Calculated properties

According to r2SCAN, Y2PtH4 in I4/mmm, no. 139 has a cell volume per atom of 11.7 Å³/atom.
According to r2SCAN, Cs6W2MoO12 in C2/c, no. 15 has a magnetic moment per atom of 0.00 μB per atom.